{"formula": "double perovskite Ba2NiMoO6", "sg": "Fm-3m", "xc": "r²SCAN", "cell volume V [Å³]": 521.6, "number of atoms in the cell": 40, "volume per atom [Å³]": 13.04}
{"formula": "ZrTi3C4", "sg": "Cmmm, No. 65", "xc": "LAK", "unit cell volume [Å³]": 178.3, "number of formula units Z": 2}
{"formula": "SmHO", "sg": "F-43m, No. 216", "xc": "r²SCAN", "conventional cell volume (12 atoms) [Å³]": 160.7}
{"formula": "Hf2SnS4Se2", "sg": "P3m1, No. 156", "xc": "r²SCAN+rVV10", "cell volume V [Å³]": 212.0, "number of atoms in the cell": 9}
{"formula": "InAl2N3", "sg": "Cmc21, No. 36", "xc": "r²SCAN", "unit cell volume [Å³]": 287.3, "number of atoms in the cell": 24}
{"formula": "Sb2Ga2N3As", "sg": "Cm, No. 8", "xc": "PET-OMAD-S (machine-learned potential)", "cell volume V [Å³]": 302.0, "number of atoms in the cell": 16}
{"formula": "rocksalt GeC", "xc": "GFN1-xTB (tight binding)", "volume of the conventional unit cell [Å³]": 84.97, "number of formula units Z": 4}
{"formula": "WRuAg2", "sg": "Amm2, No. 38", "xc": "r²SCAN+SOC", "cell volume V [Å³]": 258.5, "number of formula units Z": 4}
{"formula": "Sr2HfZrO6", "sg": "I4/m", "xc": "r²SCAN", "cell volume [Å³]": 276.0, "number of formula units Z": 2}
{"formula": "Zn3Fe2Al4Te12", "sg": "I-42m", "xc": "HSE06+D3", "cell volume V [Å³]": 1197, "number of formula units Z": 2, "volume per atom [Å³]": 28.50}
{"formula": "RbTlF4", "sg": "Pbcm", "xc": "r²SCAN", "volume of the conventional unit cell (24 atoms) [Å³]": 435.4}
{"formula": "ordered Ga0.75Al0.25P0.25Sb0.75", "sg": "Cm, No. 8", "xc": "PET-OMAD-S (machine-learned potential)", "volume of the conventional unit cell (16 atoms) [Å³]": 420.2}
{"formula": "TiNbTa4", "sg": "F-43m, No. 216", "xc": "DFT-LDA", "volume of the unit cell [Å³]": 429.3, "number of atoms in the cell": 24}
{"formula": "InSnBi", "sg": "F-43m, No. 216", "xc": "PET-OMat-S (machine-learned potential)", "volume of the conventional unit cell [Å³]": 419.9, "number of formula units Z": 4}
{"formula": "Y3RuSb6", "sg": "P21", "xc": "r²SCAN+rVV10", "unit-cell volume (80 atoms) [Å³]": 2188}
{"formula": "Li2TlAsS4", "sg": "I-42m, No. 121", "xc": "DFT-LDA", "cell volume [Å³]": 330.3, "number of atoms in the cell": 16, "volume per atom [Å³]": 20.65}
{"formula": "NaNbN2", "sg": "R-3m, No. 166", "xc": "r²SCANh", "unit cell volume (hexagonal axes, Z = 3) [Å³]": 142.0, "volume per atom [Å³]": 11.83}
{"formula": "Ta3Ni2Ga", "sg": "C2/m, No. 12", "xc": "r²SCAN", "volume of the unit cell [Å³]": 1742, "number of formula units Z": 20, "volume per atom [Å³]": 14.52}
{"formula": "CaLaSi2", "sg": "Amm2", "xc": "DFT-LDA", "unit cell volume (Z = 2) [Å³]": 188.2, "volume per atom [Å³]": 23.52}
{"formula": "Li2LaSi2", "sg": "P4/mmm, No. 123", "xc": "r²SCAN", "conventional cell volume [Å³]": 103.5, "number of atoms in the cell": 5}
{"formula": "Cd2HgS2Se", "sg": "Imm2, No. 44", "xc": "Stillinger-Weber (force field)", "conventional cell volume [Å³]": 310.4, "number of atoms in the cell": 12}
{"formula": "TiMoCo", "sg": "Ima2", "xc": "EAM (force field)", "conventional cell volume [Å³]": 177.9, "number of atoms in the cell": 12}
{"formula": "TaCu2In", "sg": "Fm-3m, No. 225", "xc": "MACE-MPA-0 (machine-learned potential)", "cell volume [Å³]": 245.1, "number of atoms in the cell": 16, "volume per atom [Å³]": 15.32}
{"formula": "ordered In0.5Ga0.25Sc0.25N", "sg": "I-4, No. 82", "xc": "GGA-PBEsol", "volume of the conventional unit cell (16 atoms) [Å³]": 224.8}
{"formula": "CuCN2", "sg": "Cmcm", "xc": "r²SCAN+D3(BJ)", "cell volume V [Å³]": 168.7, "number of formula units Z": 4}
{"formula": "Na3GaF6", "sg": "Fm-3m", "xc": "r²SCAN", "unit cell volume (Z = 4) [Å³]": 516.9}
{"formula": "cubic TaC", "xc": "WC", "cell volume (8 atoms) [Å³]": 88.07}
{"formula": "Ta2V3Si", "sg": "P63/mmc, No. 194", "xc": "SevenNet-0 (machine-learned potential)", "unit cell volume (Z = 2) [Å³]": 177.7}
{"formula": "Pd6BeSb2", "sg": "P-62m, No. 189", "xc": "r²SCAN", "conventional cell volume [Å³]": 141.4, "number of atoms in the cell": 9}
{"formula": "AlGa3N4", "sg": "Imm2, No. 44", "xc": "PBE+D3(BJ)", "conventional cell volume [Å³]": 198.9, "number of formula units Z": 2}
{"formula": "Pb2SiC", "sg": "R3m, No. 160", "xc": "HSE", "unit cell volume (hexagonal axes, 24 atoms) [Å³]": 518.3}
{"formula": "TlGdCu2F8", "sg": "I422", "xc": "r²SCAN", "unit cell volume (24 atoms) [Å³]": 352.1}